Task: estimate the DFT-r2SCAN result for Na2Er2O(BO3)2 [P21/c].
Answer: CBM effective mass 0.58 m₀

Q: What does DFT-PBEsol give for cobalt phosphosulphide [Pca2₁, #29]?
A: The CBM effective mass is 2.43 m₀.

Task: estimate the r²SCAN+rVV10 result for La₂Ba₂Se₅ [Cmce, #64].
Answer: CBM effective mass 0.88 m₀

Task: estimate the r²SCAN+rVV10 result for C₃H₁₀Br₃HgN [P2₁/c, #14].
Answer: CBM effective mass 0.76 m₀

Q: What does r²SCAN+rVV10 give for C₁₇H₁₇BrO₅ [P2₁, #4]?
A: The CBM effective mass is 7.00 m₀.

Task: estimate the r²SCAN+U result for FrFeF6 [R-3m].
Answer: CBM effective mass 27.00 m₀

Task: estimate the r²SCAN+U result for VAs₂O₇ [P2₁, #4].
Answer: CBM effective mass 16.00 m₀

Task: estimate the DFT-r2SCAN result for Cs₆PoO₆ [R3̄, #148].
Answer: CBM effective mass 0.64 m₀

Task: estimate the DFT-PBEsol result for SnAgRbCl₆ [P312, #149].
Answer: CBM effective mass 0.96 m₀

Q: What does DFT (LDA) give for TiSc₂GeO₇ [Cm, #8] (remark: doubtful)?
A: The CBM effective mass is 2.21 m₀.

Q: What does r²SCAN+rVV10 give for HgLiOCl [Pmma, #51]?
A: The CBM effective mass is 0.60 m₀.

Task: estimate the DFT-r2SCAN result for neodymium(III) iodate [P2₁/c, #14].
Answer: CBM effective mass 2.80 m₀

Task: estimate the r²SCAN+rVV10 result for PtRb₂Br₄ [I4/mmm, #139].
Answer: CBM effective mass 0.84 m₀

Q: What does r²SCAN+rVV10 give for AuCs₆H₃F₂ [C2/m, #12]?
A: The CBM effective mass is 0.53 m₀.

Task: estimate the r²SCAN+rVV10 result for C₁₀H₁₂F₆O₆ [P2₁/c, #14].
Answer: CBM effective mass 5.30 m₀

Task: estimate the DFT-r2SCAN result for CaTlRbF₄ [I4mm, #107].
Answer: CBM effective mass 0.75 m₀